Na3LiO2 in Ibam, orthorhombic | r2SCAN meta-GGA | total magnetic moment 0.00 μB per formula unit
MnRh3Pt in P21/m, monoclinic | GGA-PBEsol (remark: not the ground state) | total magnetic moment 2.46 μB per formula unit
Sc5NiN6 in P-3m1, trigonal | DFT-LDA (remark: another spin order may be lower) | total magnetic moment 0.94 μB per formula unit
ScFeB2O6 in R-3, rhombohedral | r2SCAN meta-GGA (remark: not the ground state) | total magnetic moment 5.0 μB per formula unit
Ra3MoO6 in P-1 | r2SCAN meta-GGA | total magnetic moment 0.00 μB per formula unit
K2SiN2 in Ibam | HSE06 hybrid DFT | total magnetic moment 0.00 μB per formula unit
Ti3Mn in Immm | r2SCAN meta-GGA | total magnetic moment 0.00 μB per formula unit
YbFeGe in C2/m, monoclinic | HISS (remark: other calculations of this phase find no net moment) | total magnetic moment 2.54 μB per formula unit
ZrSiPo in P4/nmm, tetragonal | r2SCAN meta-GGA | total magnetic moment 0.00 μB per formula unit
MnCr3O8 in Cmc21, orthorhombic | r2SCAN+U | total magnetic moment 9.0 μB per formula unit
CaCrO3 in P-1, triclinic | r2SCAN+U | total magnetic moment 2.0 μB per formula unit
MgMoO4 in F-43m | r2SCAN meta-GGA | total magnetic moment 0.00 μB per formula unit